First-principles data

At the r2SCAN+rVV10 level, KSc3Te5 [C2/m] shows a volume of 31.8 Å³/atom.

At the r²SCAN level, TaSbO4 [Pbcn] shows a formation energy of -2.29 eV/atom.

According to r2SCAN+rVV10, SrCuSb [P6_3/mmc] has a vibrational free energy (50 K) of 21 meV/atom, a vibrational free energy (100 K) of 15 meV/atom, a vibrational free energy (200 K) of -10 meV/atom, a vibrational free energy (298 K) of -47 meV/atom, a vibrational free energy (600 K) of -205 meV/atom and a vibrational free energy (1000 K) of -474 meV/atom.

According to GGA-PBEsol, Lu3TeS2 [P-3m1] (remark: without LO-TO splitting) has a highest zone-center phonon frequency of 304 cm-1.

According to r2SCAN+rVV10, BiO(NO3) [Aem2] has a hole mass (along b) of 1.9 m_e, a hole mass (along c) of 6.4 m_e and a hole mass (along a) of 33 m_e.

According to r2SCAN+U shifted to the HSE06 gap, La4MgTi3O12 [P-1] has a refractive index at long wavelengths of 2.29, an electronic permittivity of 5.23, a refractive index at 589 nm of 2.04, a birefringence at long wavelengths of 0.090, a birefringence at 589 nm of 1.146 and an onset of direct absorption at 1 per μm of 1.64 eV.

According to HSE, CsCuCl2F [Fmmm] has a computed band gap of 2.63 eV.

At the r2SCAN+rVV10 level, C7H14N4OS [P-1] shows a computed least direct gap of 2.82 eV.

At the r2SCAN with HSE06 band edges level, V(O) in triclinic silver dimolybdate (2i Wyckoff site with reduced coordinates (0.17, 0.05, 0.67)) (remark: further charges may be stable) shows a zero phonon line (hole capture at charge +1) of 1.83 eV, a relaxation energy (hole capture at charge +1) of 0.98 eV, a mean phonon energy (hole capture at charge +1) of 52 meV, a lower bound on the Huang Rhys factor (hole capture at charge +1) of 18.8, a classical barrier to nonradiative capture (hole capture at charge +1) of 0.18 eV and an emission peak if radiative (hole capture at charge +1) of 0.85 eV.

At the GGA-PBEsol level, the (11-20) surface of FePt2Au [R-3m] (5.5 Å film) shows a surface energy of 2.02 J/m2.

According to r2SCAN+U+rVV10, RbLiFe2I8 [P-3] has a mean spins with what they induce (Fe) of 5 μB.

At the r2SCAN+rVV10 with HSE06 band edges level, PrScO3(001) deposited on CuInSe2(110) (remark: 4f levels left out) shows a valence offset (film less substrate) of -2.04 eV and a conduction offset (film less substrate) of 3.28 eV.